ordered In0.2Ga0.8As0.8P0.2 (Imm2, orthorhombic) by PET-MAD-S 1.6 (machine-learned potential) => volume 23 Å³/atom
In2O3-ZnO glass (48.1 mol% In2O3, balance ZnO) by r2SCAN with HSE06's shift (remark: a learned potential made the glass) => refractive index at 633 nm 2.165
P63/mcm Nb5N6(0001) on Pm-3m PrHg(111) by r2SCAN+rVV10 => work of separation 3.00 J/m², shortest distance across 2.57 Å, contact potential 0.77 eV
Cu3La2 (Cmce, orthorhombic) by r2SCAN meta-GGA => field gradient Vzz (La) 10.4 ×10²¹ V/m², field gradient's asymmetry (La) 0.68, quadrupole coupling size (La) 51.6 MHz, highest NQR line (La) 10.5 MHz
cubic SiGe(110) on cubic AlP(110) by r2SCAN+rVV10 => work of separation 2.57 J/m², shortest distance across 2.29 Å
SnAg2Cl4 (Fmm2, orthorhombic) by derived from a search for surface states (r2SCAN+rVV10) (remark: may differ on a face or cut of like energy) => share of the crystal's semilocal gap that the face keeps 99 %
Rh4RaO8 (R-3m, rhombohedral) by r2SCAN meta-GGA => absorption of a small sphere in water (400 to 700 nm) 5.5 μm²/μm³, absorption of a small sphere in water (700 to 1350 nm) 5.5 μm²/μm³
Co2Cu3Mo (P-6m2, hexagonal), constrained to the MoRu3Co2 lattice by DFT (PBEsol) => net magnetic moment 0.6 μB/atom
Mg5BaAs4 (P-3m1, trigonal), As vacancy, Wyckoff position 2d (1/3, 2/3, 0.39) by r2SCAN with HSE06 band edges (remark: further charges may be stable) => transition level above valence band (+3/+2) 0.03 eV, transition level below conduction band (+3/+2) 1.35 eV, transition level above valence band (+2/+1) 0.32 eV, transition level below conduction band (+2/+1) 1.06 eV, transition level above valence band (+1/0) 1.37 eV, transition level below conduction band (+1/0) 0.02 eV
Sc2Ni9Sn (P4/mmm) by r2SCAN meta-GGA => field gradient Vzz (Sc) 0.38 ×10²¹ V/m², field gradient's asymmetry (Sc) 0.00, quadrupole coupling size (Sc) 2.00 MHz, highest NQR line (Sc) 0.430 MHz, field gradient Vzz (Sn) 0.45 ×10²¹ V/m², field gradient's asymmetry (Sn) 0.00
Bi2AuSr2 (C2/m, monoclinic) by r2SCAN+rVV10 => resistivity times mean free path along worst axis 207 ×10⁻¹⁶ Ω m²
AuMg4Ca (Pmma, orthorhombic) by r2SCAN meta-GGA => field gradient Vzz (Ca) 1.86 ×10²¹ V/m², field gradient's asymmetry (Ca) 0.71, quadrupole coupling size (Ca) 1.83 MHz, highest NQR line (Ca) 0.371 MHz
ScGdGe (I4/mmm, tetragonal) by r2SCAN meta-GGA => field gradient Vzz (Gd) -4.56 ×10²¹ V/m², field gradient's asymmetry (Gd) 0.00, quadrupole coupling size (Gd) 140 MHz, highest NQR line (Gd) 70.0 MHz, field gradient Vzz (Sc) -1.54 ×10²¹ V/m², field gradient's asymmetry (Sc) 0.87
CaK3HP2O8 (C2/m, monoclinic), (11-2) surface by r2SCAN meta-GGA (remark: may be polar) => surface energy 0.6 J/m2
berlinite (aluminum phosphate) (P3_121, trigonal), Be-on-Al substitution by r2SCAN with HSE06 band edges (remark: further charges may be stable) => transition level above valence band (0/-1) 2.59 eV, transition level below conduction band (0/-1) 5.12 eV
SnCo4Y (Cmmm, orthorhombic) by HSE06 hybrid DFT => formation energy -0.4 eV/atom
CuRb2SbCl6 (Fm-3m, cubic) by r2SCAN+rVV10 => electrons per atom (filled shells, Sb 5p) 2.0, electrons per atom (filled shells, Cl 3p) 5.6, band centre from the valence band top (filled shells, Cl 3p) -4.17 eV
NiYP (P-6m2, hexagonal) by r2SCAN meta-GGA => wavelength (dip in reflectance) 420 nm, reflectance (dip in reflectance) 23 %
ZnMg2S3 (Cmc2_1, orthorhombic) by r2SCAN+rVV10 => electrons' least distance to the next band, among the states near their edge 0.97 eV, electron mass in the lightest direction 0.25 mₑ, electron mass in the heaviest direction 0.27 mₑ, distance from the electrons' edge to the other spin's 0.00 eV, electrons' distance to the next band at their edge 1.06 eV, holes' least distance to the next band, among the states near their edge 0.00 eV
Zn5Al (Amm2) by r2SCAN meta-GGA (remark: metallic, and in good metals electrons carry most of the heat) => bulk over shear modulus 4.24, longitudinal sound speed 3.87 km/s, transverse sound speed 1.64 km/s, mean sound speed 1.85 km/s, Debye temperature 224 K, minimum lattice thermal conductivity 0.66 W/(m K)
TiCu4Te4 (I-42m, tetragonal), n-type carriers by HSE06+SOC => Seebeck coefficient at 300 K (doping 1e+18 per cm³) -563 μV/K, Seebeck coefficient at 300 K (doping 1e+19 per cm³) -366 μV/K, Seebeck coefficient at 300 K (doping 1e+20 per cm³) -184 μV/K, Seebeck coefficient at 300 K (doping 1e+21 per cm³) -53 μV/K
Al11Ti5 (P4mm, tetragonal) by r2SCAN meta-GGA => states at the Fermi level 0.39 per eV per atom
TiCl2 (R3m) by r2SCAN+rVV10 => computed band gap 0.9 eV
GaSc6S5 (C2/m, monoclinic) by r2SCAN meta-GGA => plasma frequency 4.19 eV, rms Fermi velocity 5.63 ×10⁵ m/s, resistivity times mean free path 16.5 ×10⁻¹⁶ Ω m², lowest plasma frequency 4.00 eV, highest plasma frequency 4.38 eV, resistivity times mean free path along best axis 15.7 ×10⁻¹⁶ Ω m²
O66.67Ti33.33 glass, electrons trapped by the film itself by HSE06 hybrid DFT (remark: this method failed its lab check; a learned potential made the glass) => standard deviation over sites of the transition level above valence band (0/-1) 0.08 eV, standard deviation over sites of the transition level above valence band (0/-2) 0.10 eV
R-3m Sb2Te3(0001) on Fm-3m GeTe(111) by r2SCAN+rVV10 => work of separation 0.485 J/m², shortest distance across 3.13 Å
holmium pentaphosphide (P2_1/m, monoclinic), n-type carriers by HSE06 hybrid DFT => Seebeck coefficient at 600 K (doping 1e+18 per cm³) -504 μV/K, Seebeck coefficient at 600 K (doping 1e+19 per cm³) -311 μV/K, Seebeck coefficient at 600 K (doping 1e+20 per cm³) -131 μV/K
GaTi4MgN2 (P-6m2, hexagonal) by r2SCAN meta-GGA => plasma frequency 2.40 eV, rms Fermi velocity 2.40 ×10⁵ m/s, resistivity times mean free path 22.8 ×10⁻¹⁶ Ω m², lowest plasma frequency 1.58 eV, highest plasma frequency 2.72 eV, resistivity times mean free path along best axis 19.1 ×10⁻¹⁶ Ω m²
Ga2AgSr3 (Cmmm, orthorhombic) by r2SCAN meta-GGA => colour CIELAB (L*) 80, colour CIELAB (a*) 4, colour CIELAB (b*) 5, colour CIELAB (C*) 7
SnNbZr2 (P4/mmm, tetragonal) by r2SCAN meta-GGA => states at the Fermi level 0.65 per eV per atom
C13H10Cl2N2O (P-1) by r2SCAN+rVV10 => mean Bader charge (C) 0.25 e, mean Bader charge (H) 0.10 e, mean Bader charge (O) -1.20 e, mean Bader charge (N) -1.32 e, mean Bader charge (Cl) -0.23 e
Ga2PdSr2 (C2/m, monoclinic) by r2SCAN meta-GGA => width of hyperbolic range 0.00 eV, mean interband ε2 from 800 to 2500 nm 33